HfOI2 in R3m, #160, at p = 0.5 GPa by DFT (LDA) => cell volume per atom 22.3 Å^3/atom
Rb2LiCrI6 in C2/m, #12 by r2SCAN+U+rVV10 shifted to the HSE06 gap => refractive index (589 nm, 39° from c) 2.22, real part of the refractive index at 589 nm with the electric field 30° off the a axis 2.40, index of refraction for b-polarized light (589 nm) 2.41
Sr2Pt4AuSb3 in P-4m2 by DFT (r2SCAN) => electron occupation of the 5d subshell per platinum atom 9.2, centre of gravity of the occupied Pt 5d states with respect to the Fermi energy -3.38 eV, electron occupation of the 5d subshell per gold atom 9.8, centre of gravity of the occupied Au 5d states with respect to the Fermi energy -4.29 eV, electron occupation of the 5s subshell per antimony atom 1.7, centre of gravity of the occupied Sb 5s states with respect to the Fermi energy -10.15 eV
amorphous Ge49Sb21Te30 by r2SCAN with HSE06's shift (remark: a learned potential made the glass) => index of refraction at 1550 nm 5.076
Ca2NiGe2 in C2/m by DFT (r2SCAN) => electron occupation of the 3d subshell per nickel atom 8.9, centre of gravity of the occupied Ni 3d states with respect to the Fermi energy -1.80 eV, electron occupation of the 4s subshell per germanium atom 1.6, centre of gravity of the occupied Ge 4s states with respect to the Fermi energy -8.39 eV, electron occupation of the 4p subshell per germanium atom 3.6, centre of gravity of the occupied Ge 4p states with respect to the Fermi energy -2.28 eV
cubic CsPbBr3 (100)/tetragonal Cu2HgSiTe4 (001) interface by r2SCAN+rVV10 with HSE06 band edges => VBO (CsPbBr3 − Cu2HgSiTe4) -0.238 eV, CBO (CsPbBr3 − Cu2HgSiTe4) 0.0910 eV
Na2CdZnBr4 in I-42m by hybrid DFT (HSE06) => calculated band gap 2.73 eV
LaY2Co6 in P6/mmm by DFT (r2SCAN) => E_form -0.06 eV per atom
LiFeF4 in Cmmm, #65, uniaxial strain ε = +0.8% along [100] by DFT (r2SCAN) => highest phonon frequency at q = 0 for the cell used in the calculation 538.7 cm⁻¹, maximum site-projected spin moment 4.119 Bohr magnetons, strain energy Es 0.364 meV atom⁻¹, uniaxial tensile stress (negative in compression) 1.334 GPa
Ba2Cu7(AsO4)6 in P-1, #2 by DFT (r2SCAN) => energy above the convex hull 4 meV atom⁻¹, atomization energy per atom 4.40 eV per atom, crystal density 5.13 g cm⁻³
Ca6AgAuGa4 in I4/mmm, #139 by DFT (r2SCAN) => density of states within about 0.4 eV of the Fermi energy 0.478 states/eV per atom
LiTaF6 in R-3, #148 by DFT (r2SCAN) => highest phonon frequency ω_max 704 cm⁻¹, mean phonon frequency 298 cm⁻¹, Debye temperature θD from the average phonon frequency 572 K, widest gap in the phonon density of states 144 cm⁻¹, zero-point energy (ZPE) 55.5 meV atom⁻¹, specific heat at constant volume at 298 K 0.538 J g⁻¹ K⁻¹
Hf3S2Se3Te in P3m1, #156 by HSE06+D3(BJ) => E_form -1.54 eV per atom
La2In2SeS5 in Cm by rev-vdW-DF2 => cell volume per atom 27.3 Å^3/atom
Sn5GeSi4C2 in Cm, #8, +2% (001) biaxial strain, out-of-plane dimension fixed by DFT (r2SCAN) => wavenumber of the lowest-lying optical phonon at the Brillouin zone centre (negative if imaginary) 65.52 cm⁻¹
Mn2O(BO3) in P21/c, #14 by r2SCAN+U => calculated smallest direct gap 1.33 eV
Co3Ge in P4/mmm by DFT (r2SCAN) => magnetisation μ_0M computed with the r²SCAN functional 1.29 T
Sc3InN2 in P63/mmc by DFT (r2SCAN) => absolute value of the nuclear quadrupole coupling constant of nitrogen 0.176 MHz, highest nuclear quadrupole resonance frequency of nitrogen 0.132 MHz
Nb48Si15Sb in P1, dilute Sb solute by DFT (r2SCAN) => dopant solution energy -0.44 eV, dopant solution enthalpy ΔH_sol at the solid solubility limit 1.02 eV, ΔV per solute atom 9.6 Å^3, vacancy–solute binding energy Eb 0.13 eV
In6Se7 in P21/m, #11, N substituting for Se (NSe), at (0.16, 0.25, 0.49) on a 2e lattice site by r2SCAN+rVV10 with HSE06 band edges => acceptor ionization energy (0/1−) 0.00 eV, Ec − ε(0/1−) 0.30 eV
NaHF2 in R-3m, at 300 K by DFT (r2SCAN) => constant-volume heat capacity 2.42 MJ/(m³ K)
Na2S2O3 in P21/c by DFT (r2SCAN) => energy above the convex hull 44 meV atom⁻¹, atomization energy per atom 3.95 eV per atom, crystal density 2.41 g cm⁻³; vs measured: density 2.345 g/cm³
Hf2PSe2 in R-3m, #166 by DFT (r2SCAN) => critical temperature for superconductivity with Coulomb parameter μ* = 0.10 1.2 K, critical temperature for superconductivity with Coulomb parameter μ* = 0.16 0.31 K
BaCu2(PO4)2 in P-1 by r2SCAN shifted to the HSE06 gap => refractive index at 589 nm in a direction 60° from the b axis 1.72, refractive index (589 nm, 17° from c) 1.80, real part of the refractive index at 589 nm with the electric field 30° off the a axis 1.86